Computed values

Task: estimate the PET-MAD-S 1.6 (machine-learned potential) result for TiSi (F-43m).
Answer: volume of the unit cell 191.3 Å³ and number of formula units Z 4

Task: estimate the DFT-LDA result for ordered In0.25Ga0.75As0.25Sb0.75 (P3m1).
Answer: volume of the conventional unit cell (8 atoms) 222.6 Å³ and volume per atom 27.83 Å³

Q: What does r2SCAN meta-GGA give for Mg4RuAg3 (P4/mmm)?
A: The cell volume is 137.1 Å³, the number of formula units Z is 1 and the volume per atom is 17.14 Å³.

Task: estimate the GGA-PBEsol result for Sn2STe (Cm).
Answer: cell volume V 216.7 Å³ and number of formula units Z 2

Task: estimate the GGA-PBEsol result for NiVAsO6 (Cc).
Answer: unit cell volume (36 atoms) 450.5 Å³ and volume per atom 12.52 Å³

Task: estimate the r2SCAN meta-GGA result for SrCaNb2O6 (Pmc21).
Answer: unit-cell volume 253.4 Å³ and number of formula units Z 2

Task: estimate the HSE06 hybrid DFT result for SrY2S4 (P2/m).
Answer: cell volume V 189.3 Å³ and number of atoms in the cell 7

Task: estimate the GGA-PBE result for ordered Ba0.5Sr0.5TiO3 (P4mm).
Answer: unit cell volume 128.9 Å³ and number of atoms in the cell 10

Task: estimate the r2SCAN meta-GGA result for SrMgNiGe2 (I-4m2).
Answer: volume of the conventional unit cell 198.3 Å³ and number of formula units Z 2

Task: estimate the MACE-MPA-0 (machine-learned potential) result for Mn2Ag2AlS6 (C2/m).
Answer: unit cell volume (22 atoms) 462.6 Å³ and volume per atom 21.03 Å³

Task: estimate the DFT-LDA result for GeGaSbTe4 (I-4m2).
Answer: unit cell volume (Z = 2) 404.9 Å³ and volume per atom 28.92 Å³

Q: What does r2SCAN meta-GGA give for Ga5InAs6 (P3m1)?
A: The conventional cell volume is 284.4 Å³ and the number of formula units Z is 1.

Task: estimate the r2SCAN meta-GGA result for Ca2RhTaO6 (P2_1/c).
Answer: cell volume (20 atoms) 234.2 Å³

Q: What does B3LYP give for SnGeO4 (Cmmm)?
A: The unit-cell volume is 130.9 Å³ and the number of formula units Z is 2.

Q: What does SCAN give for ordered Be2Ge0.5Si0.5 (Cmmm)?
A: The unit-cell volume is 176.0 Å³ and the number of atoms in the cell is 12.

Q: What does r2SCAN meta-GGA give for Na3CuC4 (R-3m)?
A: The unit cell volume (hexagonal axes) is 431.5 Å³ and the number of formula units Z is 3.

Task: estimate the r2SCAN meta-GGA result for PdCuAu2 (P4/nmm).
Answer: volume of the conventional unit cell 124.9 Å³ and number of atoms in the cell 8

Q: What does LAK give for Mg5Cu (P-62m)?
A: The unit cell volume is 118.6 Å³, the number of formula units Z is 1 and the volume per atom is 19.76 Å³.

Task: estimate the PET-OMat-S (machine-learned potential) result for Zr2N2Te (Immm).
Answer: conventional cell volume 198.1 Å³ and number of atoms in the cell 10

Task: estimate the r²SCAN+rVV10 result for Ag4PtSe3 (P2_1/c).
Answer: conventional cell volume (Z = 4) 628.5 Å³

Task: estimate the r2SCAN meta-GGA result for NiAsP (Pmn21).
Answer: volume of the conventional unit cell (Z = 2) 89.88 Å³

Q: What does GGA-PBEsol give for In2GaAs2Sb (P3m1)?
A: The unit-cell volume is 170.3 Å³ and the number of atoms in the cell is 6.

Q: What does r²SCAN+rVV10 give for Mo4TeS7 (R3m)?
A: The unit-cell volume (hexagonal axes) is 692.3 Å³ and the number of formula units Z is 3.

Q: What does r2SCAN meta-GGA give for SrF2 (Pnma)?
A: The unit cell volume (12 atoms) is 176.6 Å³ and the volume per atom is 14.71 Å³.

Q: What does r2SCAN meta-GGA give for Ag2Se (P-3m1)?
A: The unit cell volume (3 atoms) is 61.73 Å³.

Task: estimate the HSE06 hybrid DFT result for Ca2MgAg4Ga3 (P-4m2).
Answer: cell volume 217.1 Å³ and number of formula units Z 1

Task: estimate the GFN1-xTB (tight binding) result for TiSe2 (I41/amd) (remark: doubtful: it relaxed to a cell whose proportions differ from the given one's by over 8%).
Answer: unit cell volume (12 atoms) 274.3 Å³

Q: What does r2SCAN meta-GGA give for NaCaInF6 (P3)?
A: The unit-cell volume is 104.3 Å³ and the number of atoms in the cell is 9.

Task: estimate the r²SCAN+U result for CuNiMnO4 (P4_122).
Answer: unit cell volume (Z = 4) 282.5 Å³ and volume per atom 10.09 Å³

Q: What does GGA-PBE give for ReSTe (F-43m)?
A: The unit-cell volume (48 atoms) is 1056 Å³.

Task: estimate the GGA-PBEsol result for SrYAgSe3 (Cmcm).
Answer: volume of the conventional unit cell (24 atoms) 592.1 Å³

Q: What does MACE-MPA-0 (machine-learned potential) give for KNaPH (P3m1)?
A: The cell volume (Z = 1) is 91.64 Å³ and the volume per atom is 22.91 Å³.